First-principles data

Q: What does r²SCAN give for ScMgHf₂N (scandium magnesium hafnium nitride) [P4/mmm]?
A: The convex hull distance ΔE_hull is 110 meV per atom, the atomisation energy per atom is 5.42 eV/atom, the density of states at the Fermi level is 0.45 per eV per atom, the unrenormalized Sommerfeld coefficient γ_0 is 5.35 mJ/(mol K²), the mass per unit volume is 8.23 g cm⁻³ and the formation energy per atom including spin-orbit coupling is -0.774 eV/atom.